Calculations on Ge2O3H2 in R-3, no. 148 with GW (G0W0 from PBEsol) yield a theoretical energy band gap of 7.22 eV.
Calculations on Sb(0001) on a MgF2(110) substrate with r²SCAN+rVV10 (remark: this method failed a lab check: a work of adhesion's change between two substrates) yield an interfacial work of separation of 0.24 J m-2, a W_adh (upper limit 2 × metal surface energy) of 0.24 J m-2 and an angle of contact of 101 deg.
With DFT (r2SCAN), we obtain for CsYBeF6 in P21/m a mean Bader atomic volume of cesium of 32.5 Å³, a mean Bader atomic volume of yttrium of 11.7 Å³, a mean Bader atomic volume of beryllium of 1.3 Å³ and a mean Bader atomic volume of fluorine of 14.5 Å³.
Calculations on SbSe2 in C2/m, no. 12 with phonons at Γ and the response to a field (r²SCAN+rVV10) yield a static dielectric constant used in AMSET of 121.6 and an effective PO phonon energy ħω_PO of 18 meV.